Computed values

HSE06 hybrid DFT predicts that LiVS2 (C2/m) has a net moment of 0.00 μB/formula unit.

HSE06 hybrid DFT predicts that Fe3MoAl2 (P3m1) (remark: another spin order may be lower) has a net moment of 8.00 μB/formula unit.

DFT (PBE) predicts that Zr3Al (Pm-3m) has a net moment of 0.00 μB/formula unit.

HSEsol predicts that CsCu2Br3 (Cmcm) has a net moment of 0.00 μB/formula unit.

DFT (PBEsol) predicts that Hf2AlC MAX phase has a net moment of 0.00 μB/formula unit.

r2SCAN meta-GGA predicts that KSr2NF2 (P-3m1) has a net moment of 0.00 μB/formula unit.

r2SCAN meta-GGA predicts that ScHf3 (P63/mmc) has a net moment of 0.00 μB/formula unit.

r2SCAN meta-GGA predicts that Pd5In2Al (Pbam) has a net moment of 0.00 μB/formula unit.

r2SCAN+U predicts that KCdPuBr6 (P-31c) has a net moment of 5.00 μB/formula unit.

LAK gives α-Mn2SiO4 (remark: in its own antiferromagnetic order) a net moment of 0.00 μB/formula unit.

DFT-LDA predicts that Ti3CrSe8 (P-3m1) (remark: another spin order may be lower) has a net moment of 2.56 μB/formula unit.

DFT (PBEsol) gives Ru3Ni2Co2 (C2/m) (remark: another spin order may be lower) a net moment of 2.86 μB/formula unit.